[PBEsol, with independent particles] La₇Sn₃N₂ (space group Cmmm), gap: HSE06: thickness giving an optical density (OD) of 3 at a wavelength of 193 nm = 61 nm, Re(ñ) of the film at 193 nm = 0.97, film extinction coefficient at 193 nm = 1.84